Within DFT-r2SCAN, LiThPt2Ga2 in #164 is found to have an electrons per atom (filled shells, Ga 4s) of 1.2, a band centre from the Fermi level (filled shells, Ga 4s) of -6.77 eV, an electrons per atom (filled shells, Ga 4p) of 2.3 and a band centre from the Fermi level (filled shells, Ga 4p) of -3.22 eV.
Na2YScS4 in #10 was studied in DFT-r2SCAN, where its electrons per atom (filled shells, Y 4d) equals 1.8, its electrons per atom (filled shells, Sc 3d) equals 1.5, its electrons per atom (filled shells, S 3p) equals 5.0 and its band centre from the valence band top (filled shells, S 3p) equals -1.73 eV.
ScRu4Ga3 in #47 was studied in DFT-r2SCAN, where its electrons per atom (filled shells, Ga 4p) equals 2.1 and its band centre from the Fermi level (filled shells, Ga 4p) equals -3.57 eV.
Within DFT-r2SCAN, K4LiReO6 in #12 is found to have an electrons per atom (filled shells, K 3p) of 5.9, a band centre from the valence band top (filled shells, K 3p) of -12.18 eV, an electrons per atom (filled shells, Re 5d) of 3.8, a band centre from the valence band top (filled shells, Re 5d) of -4.39 eV, an electrons per atom (filled shells, O 2p) of 5.0 and a band centre from the valence band top (filled shells, O 2p) of -1.70 eV.
Pt6Zn5In in #71 was studied in DFT-r2SCAN, where its electrons per atom (filled shells, Pt 5d) equals 9.3, its band centre from the Fermi level (filled shells, Pt 5d) equals -3.48 eV, its electrons per atom (filled shells, Zn 3d) equals 10, its band centre from the Fermi level (filled shells, Zn 3d) equals -7.52 eV, its electrons per atom (filled shells, In 5s) equals 1.2 and its band centre from the Fermi level (filled shells, In 5s) equals -7.08 eV.
CaLa2SnN in #123 was studied in r²SCAN+rVV10, where its electrons per atom (filled shells, Sn 5p) equals 3.3, its band centre from the Fermi level (filled shells, Sn 5p) equals -2.05 eV, its electrons per atom (filled shells, N 2p) equals 4.1 and its band centre from the Fermi level (filled shells, N 2p) equals -3.24 eV.
Ga-1212 (Sr2PrCu2GaO7) was studied in r²SCAN+U, where its electrons per atom (filled shells, Ga 4p) equals 0.8, its band centre from the valence band top (filled shells, Ga 4p) equals -3.15 eV, its electrons per atom (filled shells, O 2p) equals 5.1 and its band centre from the valence band top (filled shells, O 2p) equals -2.28 eV.
ScNi2P2 in #129 was studied in DFT-r2SCAN, where its electrons per atom (filled shells, Sc 3d) equals 2.0, its band centre from the Fermi level (filled shells, Sc 3d) equals -2.83 eV, its electrons per atom (filled shells, Ni 3d) equals 8.8, its band centre from the Fermi level (filled shells, Ni 3d) equals -2.93 eV, its electrons per atom (filled shells, P 3p) equals 3.8 and its band centre from the Fermi level (filled shells, P 3p) equals -5.25 eV.
Within DFT-r2SCAN, Sc2Pt2Sn in #15 is found to have an electrons per atom (filled shells, Sc 3d) of 1.8, a band centre from the Fermi level (filled shells, Sc 3d) of -2.52 eV, an electrons per atom (filled shells, Pt 5d) of 9.0, a band centre from the Fermi level (filled shells, Pt 5d) of -3.93 eV, an electrons per atom (filled shells, Sn 5s) of 1.4 and a band centre from the Fermi level (filled shells, Sn 5s) of -8.27 eV.
Ba2Sb2Te in #139 was studied in r²SCAN+rVV10, where its electrons per atom (filled shells, Ba 5p) equals 6.0, its band centre from the Fermi level (filled shells, Ba 5p) equals -13.85 eV, its electrons per atom (filled shells, Sb 5s) equals 1.8, its band centre from the Fermi level (filled shells, Sb 5s) equals -8.87 eV, its electrons per atom (filled shells, Sb 5p) equals 3.8 and its electrons per atom (filled shells, Te 5s) equals 1.9.
Y3Ru2Ge4 in C2/m was studied in DFT-r2SCAN, where its electrons per atom (filled shells, Y 4d) equals 2.1, its band centre from the Fermi level (filled shells, Y 4d) equals -2.53 eV, its electrons per atom (filled shells, Ru 4d) equals 7.5, its band centre from the Fermi level (filled shells, Ru 4d) equals -2.42 eV, its electrons per atom (filled shells, Ge 4s) equals 1.3 and its band centre from the Fermi level (filled shells, Ge 4s) equals -8.99 eV.
Y7AsS5 in #63 was studied in DFT-r2SCAN, where its electrons per atom (filled shells, Y 4d) equals 2.2, its electrons per atom (filled shells, As 4s) equals 1.5, its band centre from the Fermi level (filled shells, As 4s) equals -11.34 eV, its electrons per atom (filled shells, As 4p) equals 3.9, its band centre from the Fermi level (filled shells, As 4p) equals -3.37 eV and its electrons per atom (filled shells, S 3p) equals 4.6.
NbCo2Zn in #123 was studied in DFT-r2SCAN, where its electrons per atom (filled shells, Nb 4d) equals 4.4, its band centre from the Fermi level (filled shells, Nb 4d) equals -2.82 eV, its electrons per atom (filled shells, Co 3d) equals 7.9, its band centre from the Fermi level (filled shells, Co 3d) equals -2.25 eV, its electrons per atom (filled shells, Zn 3d) equals 10 and its band centre from the Fermi level (filled shells, Zn 3d) equals -7.27 eV.
SrCuMnTe3 in Cmcm was studied in r²SCAN+rVV10, where its electrons per atom (filled shells, Cu 3d) equals 9.8, its band centre from the Fermi level (filled shells, Cu 3d) equals -2.55 eV, its electrons per atom (filled shells, Mn 3d) equals 5.4, its band centre from the Fermi level (filled shells, Mn 3d) equals -3.54 eV, its electrons per atom (filled shells, Te 5s) equals 1.9 and its band centre from the Fermi level (filled shells, Te 5s) equals -11.23 eV.
Within DFT-r2SCAN, Pb3O(OH)2I2 in #12 is found to have an electrons per atom (filled shells, Pb 6s) of 1.9, a band centre from the valence band top (filled shells, Pb 6s) of -6.05 eV, an electrons per atom (filled shells, Pb 6p) of 1.2, a band centre from the valence band top (filled shells, Pb 6p) of -2.80 eV, an electrons per atom (filled shells, O 2p) of 4.9 and a band centre from the valence band top (filled shells, O 2p) of -3.23 eV.
Sn2P3O10 in #11 was studied in DFT-r2SCAN, where its electrons per atom (filled shells, O 2p) equals 4.9 and its band centre from the Fermi level (filled shells, O 2p) equals -5.12 eV.
CaOsF6 in #148 was studied in DFT-r2SCAN, where its electrons per atom (filled shells, Os 5d) equals 5.4, its band centre from the valence band top (filled shells, Os 5d) equals -4.04 eV, its electrons per atom (filled shells, F 2p) equals 5.6 and its band centre from the valence band top (filled shells, F 2p) equals -5.77 eV.
Within DFT-r2SCAN, Y3PtZn3Si2 in P-62m is found to have an electrons per atom (filled shells, Y 4d) of 2.3, a band centre from the Fermi level (filled shells, Y 4d) of -2.48 eV, an electrons per atom (filled shells, Pt 5d) of 9.1, a band centre from the Fermi level (filled shells, Pt 5d) of -3.33 eV, an electrons per atom (filled shells, Zn 3d) of 10 and a band centre from the Fermi level (filled shells, Zn 3d) of -7.25 eV.
Ni2CoTi3(PO4)6 in #1 was studied in r²SCAN+U, where its electrons per atom (filled shells, Ni 3d) equals 8.2, its band centre from the valence band top (filled shells, Ni 3d) equals -4.28 eV, its electrons per atom (filled shells, Co 3d) equals 7.2, its band centre from the valence band top (filled shells, Co 3d) equals -2.18 eV, its electrons per atom (filled shells, Ti 3d) equals 1.9 and its band centre from the valence band top (filled shells, Ti 3d) equals -5.51 eV.
Within DFT-r2SCAN, LaPd2PtSi in #107 is found to have an electrons per atom (filled shells, Pt 5d) of 8.9, a band centre from the Fermi level (filled shells, Pt 5d) of -3.70 eV, an electrons per atom (filled shells, Si 3p) of 2.7 and a band centre from the Fermi level (filled shells, Si 3p) of -3.96 eV.
SrPdGa in #194 was studied in DFT-r2SCAN, where its electrons per atom (filled shells, Pd 4d) equals 9.4, its band centre from the Fermi level (filled shells, Pd 4d) equals -3.21 eV, its electrons per atom (filled shells, Ga 4s) equals 1.5, its band centre from the Fermi level (filled shells, Ga 4s) equals -6.32 eV, its electrons per atom (filled shells, Ga 4p) equals 2.4 and its band centre from the Fermi level (filled shells, Ga 4p) equals -2.16 eV.
C6H4AgN5 in #2 was studied in r²SCAN+rVV10, where its electrons per atom (filled shells, H 1s) equals 0.7 and its band centre from the valence band top (filled shells, H 1s) equals -6.35 eV.
Within DFT-r2SCAN, Ni3Zn4 in P63/m is found to have an electrons per atom (filled shells, Ni 3d) of 9.1, a band centre from the Fermi level (filled shells, Ni 3d) of -1.62 eV, an electrons per atom (filled shells, Zn 3d) of 10 and a band centre from the Fermi level (filled shells, Zn 3d) of -7.54 eV.
Within DFT-r2SCAN, Zr3Pd4As4 in #6 is found to have an electrons per atom (filled shells, As 4p) of 3.7 and a band centre from the Fermi level (filled shells, As 4p) of -4.03 eV.
Within DFT-r2SCAN, AcMoO4Br in C2/m is found to have an electrons per atom (filled shells, Ac 6d) of 1.0, a band centre from the valence band top (filled shells, Ac 6d) of -3.35 eV, an electrons per atom (filled shells, Ac 5f) of 0.4, a band centre from the valence band top (filled shells, Ac 5f) of -2.71 eV, an electrons per atom (filled shells, Mo 4d) of 3.4 and a band centre from the valence band top (filled shells, Mo 4d) of -5.05 eV.
Sc5SiTe5 in C2/m was studied in r²SCAN+rVV10, where its electrons per atom (filled shells, Sc 3d) equals 1.8, its band centre from the Fermi level (filled shells, Sc 3d) equals -2.81 eV, its electrons per atom (filled shells, Si 3p) equals 3.5, its band centre from the Fermi level (filled shells, Si 3p) equals -2.08 eV, its electrons per atom (filled shells, Te 5s) equals 1.7 and its band centre from the Fermi level (filled shells, Te 5s) equals -11.90 eV.
Na2OsO5(O2) in P21 was studied in DFT-r2SCAN, where its electrons per atom (filled shells, Os 5d) equals 4.6, its band centre from the valence band top (filled shells, Os 5d) equals -5.68 eV, its electrons per atom (filled shells, O 2p) equals 4.5 and its band centre from the valence band top (filled shells, O 2p) equals -2.94 eV.
Within r²SCAN+rVV10, PbSiTe3 in C2/m is found to have an electrons per atom (filled shells, Te 5p) of 4.3 and a band centre from the valence band top (filled shells, Te 5p) of -2.18 eV.
Within r²SCAN+rVV10, Rb2LuScS4 in #164 is found to have an electrons per atom (filled shells, S 3p) of 5.0 and a band centre from the valence band top (filled shells, S 3p) of -1.74 eV.
Within DFT-r2SCAN, IrAgZn2 in #123 is found to have an electrons per atom (filled shells, Ir 5d) of 8.5, a band centre from the Fermi level (filled shells, Ir 5d) of -2.61 eV, an electrons per atom (filled shells, Ag 4d) of 9.9, a band centre from the Fermi level (filled shells, Ag 4d) of -5.78 eV, an electrons per atom (filled shells, Zn 3d) of 10 and a band centre from the Fermi level (filled shells, Zn 3d) of -7.64 eV.
(N2H6)2(N2H5)2(P6O18) in #2 was studied in r²SCAN+rVV10, where its electrons per atom (filled shells, P 3p) equals 1.2, its band centre from the valence band top (filled shells, P 3p) equals -5.80 eV, its electrons per atom (filled shells, O 2p) equals 5.0, its band centre from the valence band top (filled shells, O 2p) equals -3.05 eV, its electrons per atom (filled shells, N 2p) equals 3.8 and its band centre from the valence band top (filled shells, N 2p) equals -6.26 eV.
Y2IrPdGa4 in #38 was studied in DFT-r2SCAN, where its electrons per atom (filled shells, Y 4d) equals 2.0, its band centre from the Fermi level (filled shells, Y 4d) equals -2.57 eV, its electrons per atom (filled shells, Ir 5d) equals 8.0, its band centre from the Fermi level (filled shells, Ir 5d) equals -2.59 eV, its electrons per atom (filled shells, Pd 4d) equals 9.2 and its band centre from the Fermi level (filled shells, Pd 4d) equals -3.60 eV.